{"compound": "BaLaZnNbO6", "space_group": "P1", "method": "r2SCAN", "remark": "without LO-TO splitting", "top optical phonon [cm⁻¹]": 752}